Simulation summary

half-Heusler HfCoSb [F-43m]
functional: r2SCAN
total magnetic moment per atom: 0.0 μB per atom

Sn3GeSi2 [Imm2], (010) face, 8.6 Å film, hydrogen-capped
functional: PBE
γ (relative to bulk and molecular H2): 0.333 J m-2

InSe, freestanding sheet
functional: PBE
calculated bandgap energy: 1.7 eV

U2Mo3Ge4 [P2_1/c]
functional: r2SCAN
density: 10.81 g/cm³
E_coh: 5.14 eV atom⁻¹
DOS at the Fermi level: 0.72 per eV per atom

Cs3Tl4Ca2Cl11 [Imm2]
functional: r2SCAN+rVV10
total magnetic moment per atom: 0.0 μB per atom

RaMo3Te3 [P6_3/m]
functional: r2SCAN+rVV10
signed spin polarisation of the current (majority +, minority −): 0.0 %
square root of the Fermi-surface average of v_F²: 3.27 10⁵ m/s
ωp,min over all directions: 0.66 eV
resistivity–MFP product: 41.1 10⁻¹⁶ Ω m²
best-axis ρλ product: 16.6 10⁻¹⁶ Ω m²
resistivity–mean free path product along the least favorable axis: 154.5 10⁻¹⁶ Ω m²

Ga4SnTeSe3 [Pnma]
functional: HSE06
calculated bandgap energy: 2.0 eV

Lu2Rh14In3 [R-3m]
functional: r2SCAN
density: 11.31 g/cm³
E_compound − E_competing phases: 238 meV/atom
E_coh: 5.03 eV atom⁻¹
DOS at the Fermi level: 1.16 per eV per atom

TaWB2 [Amm2]
functional: PBE
density: 14.72 g/cm³
E_compound − E_competing phases: -13 meV/atom
E_coh: 7.86 eV atom⁻¹
DOS at the Fermi level: 0.36 per eV per atom

LiMoO3 [Pnma], wavelength: 633, thickness: 10
functional: PBEsol
ΔR between polarizations at 633 nm: 32 points
color coordinate difference a* − b*: 57

Ca2AuAs [Fm-3m]
functional: PBE
density: 6.08 g/cm³
E_compound − E_competing phases: 23 meV/atom
E_coh: 3.44 eV atom⁻¹

TlBiSnS4 [Pmma]
functional: r2SCAN
ΔHf: -0.5 eV atom⁻¹